Calculated properties

Q: What does r2SCAN give for bikitaite (LiAlSi2O6·H2O) [No. 1]?
A: The largest linear electro-optic coefficient is 0.76 pm/V, the maximum n³r is 2.69 pm/V and the largest electro-optic n³r normalised to the permittivity along the field is 0.54 pm/V.

Task: estimate the r2SCAN and r2SCAN+rVV10 result for SrAg2SiSe3S [No. 1].
Answer: largest linear electro-optic coefficient 2.47 pm/V, maximum n³r 42.1 pm/V and largest electro-optic n³r normalised to the permittivity along the field 3.16 pm/V

Q: What does r2SCAN give for BaAu2F8 [I-4]?
A: The largest linear electro-optic coefficient is 1.28 pm/V, the maximum n³r is 5.49 pm/V and the largest electro-optic n³r normalised to the permittivity along the field is 1.04 pm/V.

Q: What does r2SCAN give for Cs2LiVO4 [No. 36]?
A: The largest linear electro-optic coefficient is 3.67 pm/V, the maximum n³r is 18.8 pm/V and the largest electro-optic n³r normalised to the permittivity along the field is 2.49 pm/V.

Task: estimate the r2SCAN result for AgAlGeS4 [No. 82].
Answer: largest linear electro-optic coefficient 4.13 pm/V, maximum n³r 50.1 pm/V and largest electro-optic n³r normalised to the permittivity along the field 6.48 pm/V

Q: What does r2SCAN give for Cu2Ga2Se3S [C2]?
A: The largest linear electro-optic coefficient is 3.91 pm/V, the maximum n³r is 105 pm/V and the largest electro-optic n³r normalised to the permittivity along the field is 9.24 pm/V.

Q: What does r2SCAN give for Ge-fresnoite (Ba2TiGe2O8) [No. 100]?
A: The largest linear electro-optic coefficient is 6.05 pm/V, the maximum n³r is 35.7 pm/V and the largest electro-optic n³r normalised to the permittivity along the field is 2.05 pm/V.